DFT results

Ta2CuZn3 (space group P63/mmc); r2SCAN; V/N 14 Å³/atom
Gd4MgIr (space group F-43m); r2SCAN; V/N 28 Å³/atom
BaWF8 (space group P212121); r2SCAN; V/N 15 Å³/atom
AgCuAl2Te4 (space group I-4), (100) biaxial strain, ε = +1%; r2SCAN; V/N 29 Å³/atom
YPdZn (space group Cmcm); r2SCAN; V/N 19 Å³/atom
In3GaAs4 (space group P-4m2); AM05; V/N 27 Å³/atom
YbMnO4 (space group I41/amd); r2SCAN+U; V/N 13 Å³/atom
TaPd9Sn2 (space group P4/mmm); r2SCAN; V/N 16 Å³/atom
SrMgCdCl6 (space group P-31c); r2SCAN+rVV10; V/N 26 Å³/atom
CoC2N2SeS (space group Cm); vdW-DF2 (remark: doubtful); V/N 18 Å³/atom
BiInS2 (space group R-3m); r2SCAN+rVV10; V/N 25 Å³/atom
Ir2MnSi (space group I4/mmm); r2SCAN; V/N 13 Å³/atom